Simulation summary

- Zr₃Nb₃N₄O₆ in Amm2: PBEsol+DMFT (remark: doubtful: the average over energy may be far from the value at the Fermi level itself, and can even change the other way) electronic heat capacity coefficient 11.46 mJ/(mol K²)
- MgRu₂Sn in Fm3̄m: r2SCAN formation energy relative to the convex hull 41 meV/atom, cohesive energy Ec 4.51 eV/atom, D(EF) 0.84 per eV per atom, γ_band 7.92 mJ/(mol K²), crystal density 9.22 g/cm3, formation enthalpy with spin-orbit coupling -0.118 eV/atom
- WPt₉In₂ in P4/mmm: r2SCAN formation energy relative to the convex hull 0.0 meV/atom, cohesive energy Ec 5.72 eV/atom, D(EF) 0.40 per eV per atom, γ_band 11.3 mJ/(mol K²), crystal density 18.88 g/cm3, formation enthalpy with spin-orbit coupling -0.367 eV/atom
- Ba₂Pd₄GaSn in P3̄m1: r2SCAN formation energy relative to the convex hull 51 meV/atom, cohesive energy Ec 4.03 eV/atom, D(EF) 0.52 per eV per atom, γ_band 9.84 mJ/(mol K²), crystal density 7.39 g/cm3, formation enthalpy with spin-orbit coupling -0.703 eV/atom
- TaNb₂Cr₂Mo in Cmmm: PBEsol+DMFT electronic heat capacity coefficient 13.302 mJ/(mol K²)
- HfTaCr₂C₄ in R3̄m: PBEsol+DMFT electronic heat capacity coefficient 29.640 mJ/(mol K²)
- YPt₂B in P6₂22: r2SCAN gravimetric heat capacity (T = 300 K) 0.181 kJ/(kg K), Cel 0.4 J/(mol K)
- Ca₃Pd₄Ga₄ in I4̄3m: r2SCAN formation energy relative to the convex hull 27 meV/atom, cohesive energy Ec 3.84 eV/atom, D(EF) 0.24 per eV per atom, γ_band 6.4 mJ/(mol K²), crystal density 6.00 g/cm3